According to r2SCAN+U, orthorhombic MoO4W (space group Cmmm) has a net magnetic moment of 4.00 μB per formula unit.

According to r2SCAN+U, triclinic As2MnO7 (space group P-1) has a net magnetic moment of 0.00 μB per formula unit.

According to DFT (r2SCAN), orthorhombic CaPt (space group Pnma) has a net magnetic moment of 0.00 μB per formula unit.

According to r2SCAN+rVV10, cubic NaO4Pt3 (space group Pm-3n) has a net magnetic moment of 0.00 μB per formula unit.

At the AM05 level, trigonal MnNiSeTe (space group P3m1) (remark: another spin order may be lower) shows a net magnetic moment of 3.24 μB per formula unit.

According to TASK, trigonal BaMnO6Os (space group P-31m) (remark: another spin order may be lower) has a net magnetic moment of 2.49 μB per formula unit.

At the r2SCAN+rVV10 level, Sr2CeInS5 (space group Cmc21) shows a net magnetic moment of 1.00 μB per formula unit.

According to r2SCAN+rVV10, La6O5I6 (space group Pmm2) has a net magnetic moment of 0.00 μB per formula unit.

According to r2SCAN+rVV10, BaTi(BO3)2 (space group R-3) has a net magnetic moment of 0.00 μB per formula unit.

According to DFT (r2SCAN), monoclinic Ni7Pt5 (space group C2/m) has a net magnetic moment of 7.48 μB per formula unit.

At the hybrid DFT (HSE06) level, NaCl-type AgF shows a net magnetic moment of 0.00 μB per formula unit.

At the WC level, cubic Mn3Pt (space group Pm-3m) shows a net magnetic moment of 1.81 μB per formula unit.

At the r2SCAN+rVV10 level, rhombohedral AgSbTe3 (space group R3m) shows a net magnetic moment of 0.00 μB per formula unit.

According to LAK, tetragonal FeNiPt2 (space group P4/mmm) has a net magnetic moment of 5.25 μB per formula unit.

At the WC level, hexagonal CoCu (space group P-6m2) shows a net magnetic moment of 1.56 μB per formula unit.

According to r2SCAN+rVV10, monoclinic Bi2CuI3O2 (space group P21/m) has a net magnetic moment of 0.00 μB per formula unit.

According to DFT (r2SCAN), monoclinic LaN3Ta (space group C2/m) has a net magnetic moment of 0.00 μB per formula unit.

At the DFT (r2SCAN) level, orthorhombic Mn2Ni4PdPt (space group Pmm2) (remark: another spin order may be lower) shows a net magnetic moment of 10.88 μB per formula unit.

At the DFT-PBEsol level, rhombohedral MgMn2PbTe4 (space group R3m) (remark: not the ground state) shows a net magnetic moment of 9.95 μB per formula unit.

At the DFT (r2SCAN) level, cubic Be3MoN4 (space group P-43m) shows a net magnetic moment of 0.00 μB per formula unit.

At the DFT (r2SCAN) level, ScGeB (space group Cmcm) shows a net magnetic moment of 0.00 μB per formula unit.

According to revTPSS, cubic MoTi3 (space group Fm-3m) has a net magnetic moment of 2.28 μB per formula unit.

According to DFT (r2SCAN), Ho2PtAl3 (space group P63/mmc) (remark: 4f moments left out) has a net magnetic moment of 0.00 μB per formula unit.

At the hybrid DFT (HSE06) level, Sr3P2O2S6 (space group C2/m) shows a net magnetic moment of 0.00 μB per formula unit.